First-principles data

[r²SCAN] MgNi8 (I4/mmm): states at the Fermi level per eV per atom of its element (Ni 3d) = 1.04
[r²SCAN] CrB-type YbSi (Cmcm): states at the Fermi level per eV per atom of its element (Yb 5d) = 0.59, states at the Fermi level per eV per atom of its element (Yb 4f) = 1.13, states at the Fermi level per eV per atom of its element (Si 3p) = 0.20